Compound	Space group	System	Method	Frequency at which the normalised accumulated lattice thermal conductivity reaches 50% [cm^-1]	Frequency at which the normalised accumulated lattice thermal conductivity reaches 90% [cm^-1]
manganese phosphorus trisulfide (MnPS3)	No. 148	at 300 K	r²SCAN+rVV10	47	104
C2H6MnO6P2	No. 2	at 300 K	r²SCAN+rVV10	54	133
aluminum monoselenide (AlSe)	No. 186	at 600 K	r²SCAN+rVV10	67	113
tetragonal ZrOS	P4/nmm	at 300 K	r²SCAN	124	415
SnRhAgS4	No. 74	at 300 K	r²SCAN	38	128
BaSr7MnTi7O24	R3m	at 300 K	r²SCAN+U	176	381
dibarium ferrite (Ba2Fe2O5)	No. 74	at 300 K	r²SCAN+U	54	343
GaAlSb2	P-4m2	at 600 K	r²SCAN+rVV10	35	79